Computed values

With r2SCAN, we obtain for Ga3Ru2La2 (space group P-1) a modulus of rigidity of 30.6 GPa, a Young's modulus E of 83.2 GPa, a Poisson's ratio (μ) of 0.36, a calculated density of 8.00 g cm⁻³, a bulk modulus under hydrostatic loading of 94.8 GPa and a universal anisotropy index A^U of 3.9.

With r2SCAN with spin–orbit coupling, we obtain for Al5CrSc (space group P4/mmm) a magnetocrystalline anisotropy constant of 0.033 MJ/m³ and an E_MAE of 0.025 meV per magnetic atom.